Calculated properties

1. Ga₄PBi₂Sb (P-42m): PET-OMat-S (machine-learned potential) shear modulus (VRH average) 24.95 GPa, Young's modulus E in the Hill approximation 62.91 GPa, highest Γ-point phonon frequency of the simulation cell 277.3 1/cm, Ga₄PBi₃–Ga₄PSb₃ mixing energy (P-43m endmembers as reference) 4.618 meV atom⁻¹, Hill-averaged Poisson ratio 0.261, polycrystalline longitudinal sound velocity 3.576 km/s
2. Ti₄CoP (I422): PET-OMat-S (machine-learned potential) shear modulus (VRH average) 46.21 GPa, Young's modulus E in the Hill approximation 124.5 GPa, elastic tensor component C11 193.2 GPa, elastic tensor component C12 122.2 GPa, elastic tensor component C13 103.4 GPa, elastic tensor component C33 182.7 GPa